Simulation summary

Mo$_{2}$CoB$_{2}$ (space group P4/mbm) / DFT-r2SCAN / computed bandgap 0.00 eV
Al$_{4}$SbAs$_{3}$ (space group Amm2) / DFT-r2SCAN / directionally averaged hole effective mass (harmonic mean) 0.251 mₑ
In$_{2}$Te$_{3}$ (space group Imm2) / r2SCANh / computed bandgap 1.06 eV; vs experimental value: In2Te3 (F-43m): band gap 1.0 eV (298 K)
LuBiCl$_{6}$ (space group Amm2) / DFT-r2SCAN / bulk modulus B 21 GPa
BaAg$_{2}$TiF$_{8}$ (space group P2/m) / DFT-PBEsol / Debye temperature from elastic constants 202.6 K
cubic BAs(110)/orthorhombic Ag$_{2}$SO$_{4}$(011) / r2SCAN+rVV10 with HSE06 band edges / valence band step from Ag$_{2}$SO$_{4}$ to BAs 1.90 eV / conduction band step from Ag$_{2}$SO$_{4}$ to BAs 0.493 eV
ScGaAlN$_{3}$ (space group I4mm), -1.6% [001] uniaxial strain / PBE0 / computed bandgap 2.70 eV
Dy3SbO3 (space group C2/m) / r2SCAN+rVV10 (remark: 4f levels left out) / computed bandgap 0.69 eV
LaPd$_{3}$Ge (space group Imma) / DFT-r2SCAN / DOS near E$_{F}$ (about ±0.2 eV) 0.504 states/eV per atom / arithmetic mean of the Voigt and Reuss shear moduli 28.29 GPa / Hill-averaged Young's modulus 77.58 GPa / polycrystalline Poisson's ratio ν (Hill average) 0.371 / polycrystalline longitudinal elastic wave velocity v$_{l}$ 3.964 km/s / polycrystalline transverse sound velocity 1.795 km/s
BaCu$_{5}$Si$_{3}$(010) (space group Cmcm) / DFT-r2SCAN / vacuum work function 3.20 eV
Ca2IrPdP2 (space group Pmc21) / DFT-r2SCAN / average Ca Bader charge 1.43 e / average Ir Bader charge -0.85 e / average Pd Bader charge -0.56 e / average P Bader charge -0.73 e
Au$_{4}$Al$_{3}$ (space group I4/mmm), +1.8% shear, axes [110] and [001] / SevenNet-0 (machine-learned potential) / strain energy -3.449 meV atom⁻¹ / shearing stress (τ) -0.611 GPa
CrAu$_{5}$ (space group Cmmm), under biaxial strain of -2.25% in the (001) plane / HSEsol / magnetic moment per atom 0.00 μB per atom
Cs2NaMoF6 (space group Fm-3m) / DFT-r2SCAN / lowest optical phonon frequency at Γ (imaginary shown as negative) 75.75 cm-1
Ni5InAl4 (space group P4/mmm) / DFT-r2SCAN / heat of formation -0.56 eV per atom
Mn2Ge3O8 (space group C2/m) / r2SCAN+U / mean Mn Bader volume 11.0 Å3 / mean Ge Bader volume 6.1 Å3 / mean O Bader volume 12.4 Å3
tavorite LiFeSO$_{4}$F, vanadium-for-S substitution, 1 in every 4 substituted / r2SCAN+rVV10 (remark: doubtful: it includes the strain energy of another functional's geometry) / energy of substitution -3.87 eV
β-Ti$_{2}$Be$_{17}$ / DFT-r2SCAN / heat of formation -0.21 eV per atom
Ga$_{3}$AlN$_{4}$ (space group Pm), conduction-band electrons / r2SCAN + SOC / max. power factor/τ (T = 300 K) 1.9 ×10¹⁰ W/(m K² s) / max. power factor/τ (T = 600 K) 5.3 ×10¹⁰ W/(m K² s) / max. power factor/τ (T = 900 K) 9.5 ×10¹⁰ W/(m K² s)
bcc SF$_{6}$ / rev-vdW-DF2 / density ρ 2.40 g/cm³ / formation energy ΔE$_{cp}$ relative to the most competing phases 6 meV atom⁻¹; vs experimental value: SF6 (phase not stated): density 2.863 g/cm³ (77.95 K)
Sr$_{2}$FeTaO$_{6}$(010) (space group P2$_{1}$/c), terminated by 2 O, with Sr$_{2}$FeTaO$_{2}$ beneath, from the bulk band edges / r2SCAN+U / surface ionisation energy 6.54 eV
monoclinic FeAsO$_{4}$ / DFT-r2SCAN / bulk modulus B 82 GPa
Ba$_{3}$Ga$_{2}$(HPO$_{3}$)$_{6}$ (space group R$\bar{3}$) / DFT-r2SCAN / occupation n_1s per H atom 1.1 / H 1s-band center vs. VBM (occupied states) -3.67 eV / occupation n_3p per P atom 1.5 / P 3p-band center vs. VBM (occupied states) -5.01 eV / occupation n_2p per O atom 5.1 / O 2p-band center vs. VBM (occupied states) -2.32 eV
CoGaGe (space group F$\bar{4}$3m) / DFT-r2SCAN / mean atomic volume 14.5 Å³ per atom
Ca$_{2}$PaPuO$_{8}$ (space group Cmmm) / DFT-r2SCAN / occupation n_6d per Pa atom 1.6 / Pa 6d-band center vs. VBM (occupied states) -2.95 eV / occupation n_5f per Pa atom 1.6 / Pa 5f-band center vs. VBM (occupied states) -1.58 eV / occupation n_6d per Pu atom 1.6 / Pu 6d-band center vs. VBM (occupied states) -3.67 eV
CuV$_{2}$O$_{6}$ (space group P$\bar{1}$) / DFT-r2SCAN / mean atomic volume 12.3 Å³ per atom
LaMg$_{2}$(10$\bar{1}$0) (space group P6$_{3}$/mmc), La$_{2}$Mg-terminated, with 2 Mg beneath / DFT-r2SCAN / vacuum work function 3.09 eV
YPt$_{2}$Li (space group I4/mmm) / DFT-r2SCAN / density ρ 11.49 g/cm³ / mean nearest-neighbour distance 2.858 Å / a 4.354 Å / lattice parameter c 7.407 Å / average distance from the Li site to its 12 nearest neighbors 2.932 Å
C$_{11}$H$_{14}$N$_{4}$O$_{2}$ (space group P1) / r2SCAN+rVV10 / occupation n_2p per C atom 2.7 / C 2p-band center vs. VBM (occupied states) -4.50 eV / occupation n_1s per H atom 0.6 / H 1s-band center vs. VBM (occupied states) -5.30 eV / occupation n_2p per O atom 4.5 / O 2p-band center vs. VBM (occupied states) -3.69 eV
Pd2Si (space group P-62m) / DFT-PBEsol / compressional wave velocity v$_{p}$ 5.40 km/s / transverse acoustic velocity 2.45 km/s / Debye characteristic temperature 333 K; vs experimental value: Debye temperature 337 K (calorimetric, low-temperature specific heat)
Ni$_{2}$PtAl$_{3}$ (space group P4/mmm) / r2SCAN+DMFT at 600 K with a fixed double counting / proportion of states on the magnetic ions at the poorer edge of the DMFT band gap, defined as 0 if the gap is absent or set by a broad band 0.00 %
Hf$_{2}$Ru$_{3}$N$_{5}$ (space group I4/mmm), at the lattice parameters of Hf$_{2}$Ti$_{3}$N$_{5}$ / SCAN / magnetic moment per atom 0.18 μB per atom